Calculated properties

vdW-DF-cx gives brucite Mg(OH)2 a total spin moment of 0.00 μB/formula unit.

r2SCAN+rVV10 gives rocksalt InSb (space group Fm-3m, No. 225) a net moment of 0.00 μB/formula unit.

HSE06 gives monoclinic EuSrO2 (space group Pm, No. 6) (remark: another spin order may be lower) a net magnetisation per formula unit of 7.0 μB.

r²SCAN predicts that monoclinic ScSi3N5 (space group P2_1/m, No. 11) has a net moment per formula unit of 0.00 μB.

HSE06 gives tetragonal Cs3GeO2F3 (space group I4cm, No. 108) a total spin moment of 0.00 μB/formula unit.

r²SCAN gives EuAg4Al (space group P-6m2) a magnetic moment of 7.2 μB per formula unit.

r2SCAN+U gives Y7Cu16MoO32 (space group C2) (remark: the magnetic order is undecided) a magnetic moment of 1.00 μB/formula unit.

r²SCAN predicts that Ta3N2 (space group P321) has a total magnetic moment of 0.00 μB per formula unit.

r²SCAN predicts that orthorhombic Ti6NiRh5 (space group Immm, No. 71) has a magnetic moment of 0.00 μB/formula unit.

r²SCAN predicts that rhombohedral TiSn(BO3)2 (space group R-3, No. 148) has a net magnetic moment of 0.00 μB per formula unit.

GGA-PBEsol gives tetragonal Mn2Ta5 (space group I4/mmm, No. 139) (remark: another spin order may be lower) a total spin moment of 0.62 μB per formula unit.

r²SCAN gives rhombohedral ScBiMn2O6 (space group R3, No. 146) a net moment per formula unit of 8.0 μB.

r²SCAN predicts that AgZn2O(BO3) (space group P21/c) has a magnetic moment of 0.00 μB/formula unit.

optB88-vdW predicts that Fr2MoAgBr6 (space group Fm-3m) (remark: another spin order may be lower) has a magnetic moment per formula unit of 3.0 μB.

r²SCAN gives rhombohedral Nb4Rh (space group R-3m, No. 166) a total spin moment of 0.00 μB per formula unit.

HSE06 predicts that Y3Ga5O12 garnet has a magnetic moment per formula unit of 0.00 μB.